First-principles data

[HSE06 + spin-orbit coupling] rhombohedral HgCd2O3 [R-3m], conduction electrons: S at carrier concentration 1e+18 cm⁻³ and T = 300 K = -304 μV/K, S at carrier concentration 1e+19 cm⁻³ and T = 300 K = -129 μV/K, S at carrier concentration 1e+20 cm⁻³ and T = 300 K = -34 μV/K
[SCAN+rVV10] cubic NbAu7 [Fm-3m]: mean atomic volume = 17.1 Å3/atom
[r2SCAN] Zr4IrCu3 [R-3m]: interband part of Im ε(ω) at a photon energy of 0.5 eV = 78, interband part of Im ε(ω) at a photon energy of 0.75 eV = 63, interband part of Im ε(ω) at a photon energy of 1 eV = 47, interband part of Im ε(ω) at a photon energy of 1.25 eV = 34, interband part of Im ε(ω) at a photon energy of 1.5 eV = 27, interband part of Im ε(ω) at a photon energy of 2 eV = 14
[r2SCAN] tetragonal La5AuIn4 [P4/mmm]: electronic DOS at the Fermi energy = 0.73 per eV per atom
[HSE06 + spin-orbit coupling] tetragonal Ag2BeGeO4 [I-4], holes in the valence band: S at carrier concentration 1e+18 cm⁻³ and T = 600 K = 844 μV/K, S at carrier concentration 1e+19 cm⁻³ and T = 600 K = 646 μV/K, S at carrier concentration 1e+20 cm⁻³ and T = 600 K = 448 μV/K, S at carrier concentration 1e+21 cm⁻³ and T = 600 K = 250 μV/K
[PBEsol] monoclinic LaGaTeSe [Pm]: electron effective mass m* = 0.43 m_0
[r2SCAN] tetragonal Ca2IrAgN [P4/mmm]: total DOS at the Fermi energy calculated with SOC = 0.35 per eV per atom
[r2SCAN] rhombohedral Ca3ScAl8 [R3m]: F2 uptake by weight in the first reaction step = 5.0 %
[r2SCAN] orthorhombic NaCuZrSe2S [Cmcm]: electric field gradient (EFG) Vzz at selenium nuclei = 7.68 ×10²¹ V/m², EFG asymmetry (Se) = 0.10, electric field gradient (EFG) Vzz at sulfur nuclei = 2.10 ×10²¹ V/m², EFG asymmetry (S) = 0.30, abs(CQ) for S = 3.53 MHz, highest ν_NQR(S) = 1.79 MHz
[r2SCAN] hexagonal Y5Pt3 [P63/mcm]: electronic DOS at the Fermi energy = 0.90 per eV per atom
[r2SCAN with HSE06 band edges] trigonal Sr2CaO3 [P-3m1], oxygen-site vacancy, 2d position, fractional coordinates 1/3, 2/3, 0.85, growth conditions that best promote this defect (remark: further charges may be stable): formation energy with the Fermi level at midgap = -0.45 eV
[r2SCAN] monoclinic PbGaPuO5 [C2/c]: on-site magnetic moment m_Pu = 2.74 μB
[r2SCAN] hexagonal Al5C3N [P63mc], 600 K: median phonon MFP for thermal transport = 13 nm, median vg of heat-carrying phonons = 5.0 km s⁻¹, median lifetime of heat-carrying phonons = 3.0 ps
[r2SCAN+U and HSE06] tetragonal AlVSbO6 [P42nm]: highest longitudinal-optic (LO) polar mode frequency = 842 cm-1
[r2SCAN+rVV10] P63/mmc Hf2S(0001) on I-42d CuPN2(100) (remark: this method failed a lab check: work of separation): ideal work of separation (W_sep) = 4.49 J/m^2
[SevenNet-l3i5 (machine-learned potential)] hexagonal Hf6AgSb2 [P-62m] (remark: without LO-TO splitting): highest optical phonon frequency at Γ = 171 cm-1
[linear response in r2SCAN] tetragonal Zr4N3 [P4/mmm]: dimensionless e-ph coupling constant = 1.08
[r2SCAN] Sc2CoAgSn2 [P3m1]: mean net atomic charge of Sc from Bader analysis = 1.53 e, mean net atomic charge of Co from Bader analysis = -0.62 e, mean net atomic charge of Ag from Bader analysis = -0.90 e, mean net atomic charge of Sn from Bader analysis = -0.77 e
[r2SCAN] BaRhSn [P213]: unscreened free-electron (Drude) plasma energy = 2.95 eV, lowest plasmon frequency = 10.64 eV, Q_LSP (−ε′/ε″) at 633 nm = 0.02, solar absorptivity of the opaque material = 51 %, daylight transmittance of a 10 nm film = 32 %, avg. Im ε_inter for λ from 800 to 2500 nm = 14
[PET-OMAD-S (machine-learned potential)] hexagonal V2GaSi [P63/mmc]: lowest zone-center optical phonon frequency (negative if imaginary) = 119.6 cm-1
[r2SCAN] orthorhombic Sr2AgGa3 [Pmm2]: partial DOS of Sr 4d states at EF per eV and Sr atom = 0.23, partial DOS of Ag 4d states at EF per eV and Ag atom = 0.039, partial DOS of Ga 4s states at EF per eV and Ga atom = 0.020, partial DOS of Ga 4p states at EF per eV and Ga atom = 0.34
[r2SCAN+rVV10 and r2SCAN] BaB2S4 [R-3c]: wavenumber of the most intense infrared band = 863 cm-1, intensity of the strongest infrared line = 1438 km/mol, total infrared intensity = 3112 km/mol, highest longitudinal-optic (LO) polar mode frequency = 951 cm-1
[r2SCAN] Ta2Pd [P4/nmm]: 450 nm reflectance = 55 %, 550 nm reflectance = 56 %, 633 nm reflectance = 56 %, 650 nm reflectance = 56 %
[r2SCAN] rhombohedral Ag4ZnAl2 [R-3m] (remark: metallic, and in good metals electrons carry most of the heat): K/G = 4.50, longitudinal wave velocity = 3.97 km s⁻¹, transverse speed of sound = 1.64 km s⁻¹, Debye velocity = 1.86 km s⁻¹, θ_Debye = 215 K, lower limit of lattice thermal conductivity = 0.61 W m-1 K-1